First-principles data

| formula | space group | method | result |
|---|---|---|---|
| Hf3ZrC2Te2 | P3m1 | r2SCAN | conventional cell volume 141.8 Å³; number of formula units Z 1 |
| lanthanum copper oxysulfide | P4/nmm, tetragonal | PET-OMat-S (machine-learned potential) | conventional cell volume (Z = 2) 135.8 Å³; volume per atom 16.97 Å³ |
| Ti₂Fe₃As₂ | R3m, rhombohedral | r2SCAN | conventional cell volume (hexagonal axes, 21 atoms) 269.8 Å³; volume per atom 12.85 Å³ |
| Ta₂W₃Nb₂ | R3̄m, rhombohedral | SCAN+rVV10 | conventional cell volume (hexagonal axes, Z = 3) 347.7 Å³ |